Simulation summary

formula	symmetry	system	theory	surface ionization energy [eV]
orthorhombic La3Gd5O12(011)	I212121, No. 24	outermost layer GdO, subsurface O, from the bulk band edges	HSE06	5.43
monoclinic strontium metatantalate(010)	C2/m, No. 12	7.7-Å-thick slab	r²SCAN	6.65